{"formula": "K8Te3Se", "sg": "Pm-3m", "xc": "DFT-PBEsol", "mean electronic dielectric constant ε_∞": 3.507, "average linear thermal expansion coefficient at 300 K [10⁻⁶/K]": 27.94, "mean Gruneisen parameter ⟨γ⟩ (300 K)": 1.305, "C_p at 300 K [J/(mol K)]": 303.7, "entropy S at T = 298.15 K [J/(mol K)]": 567.8, "static refractive index n(0) averaged over directions": 1.873}
{"formula": "Sr4H4Br3Cl", "sg": "I4mm", "xc": "DFT-PBEsol", "mean electronic dielectric constant ε_∞": 4.009, "average linear thermal expansion coefficient at 300 K [10⁻⁶/K]": 21.49, "mean Gruneisen parameter ⟨γ⟩ (300 K)": 1.615, "C_p at 300 K [J/(mol K)]": 230.9, "entropy S at T = 298.15 K [J/(mol K)]": 346.6, "static refractive index n(0) averaged over directions": 2.002}
{"formula": "NaLi3Te2", "sg": "Pn-3m", "xc": "DFT-PBEsol", "mean electronic dielectric constant ε_∞": 4.850, "average linear thermal expansion coefficient at 300 K [10⁻⁶/K]": 25.99, "mean Gruneisen parameter ⟨γ⟩ (300 K)": 1.272, "C_p at 300 K [J/(mol K)]": 143.34, "entropy S at T = 298.15 K [J/(mol K)]": 203.70, "static refractive index n(0) averaged over directions": 2.202}
{"formula": "Mg3ZnSe4", "sg": "P-43m", "xc": "DFT-PBEsol", "mean electronic dielectric constant ε_∞": 5.298, "average linear thermal expansion coefficient at 300 K [10⁻⁶/K]": 5.190, "mean Gruneisen parameter ⟨γ⟩ (300 K)": 0.528, "C_p at 300 K [J/(mol K)]": 185.60, "entropy S at T = 298.15 K [J/(mol K)]": 272.24, "static refractive index n(0) averaged over directions": 2.302}